Compound, Theory, Remark, Valence offset (film less substrate) [eV], Conduction offset (film less substrate) [eV]
tetragonal AlGaAs2(100) [zincblende (110)]/tetragonal CuGaSe2(110) junction, r2SCAN+rVV10 with dielectric-dependent hybrid r2SCAN band edges, not checked against measurements, 0.05, 0.58